Calculated properties

Calculations on Mg4CuSi [I422] with PET-OMat-S (machine-learned potential) yield a unit cell volume (12 atoms) of 223.9 Å³.
Calculations on WMoS2Se2 [P-6m2] with GFN1-xTB (tight binding) (remark: doubtful: it relaxed to a cell whose proportions differ from the given one's by over 8%) yield a unit cell volume (6 atoms) of 109.0 Å³ and a volume per atom of 18.17 Å³.
Calculations on Gd2CdO2Se2 [P42/nmc] with PBE+U yield a unit cell volume of 293.4 Å³, a number of atoms in the cell of 14 and a volume per atom of 20.96 Å³.
With HSE, we obtain for disodium peroxide [P-62m] a unit cell volume of 147.6 Å³ and a number of atoms in the cell of 12.
With HSEsol, we obtain for Y2Co4AlGa3 [Amm2] a unit cell volume (20 atoms) of 309.7 Å³ and a volume per atom of 15.48 Å³.
Calculations on NdTiGe [P4/nmm] with r²SCAN yield a unit cell volume of 136.1 Å³ and a number of atoms in the cell of 6.
With r2SCAN+rVV10, we obtain for La2PbSe [P4/mmm] a unit cell volume of 129.6 Å³ and a number of formula units Z of 1.
Calculations on Mg2FeMoO6 [P1] with r2SCAN+U yield a unit cell volume of 106.4 Å³, a number of formula units Z of 1 and a volume per atom of 10.64 Å³.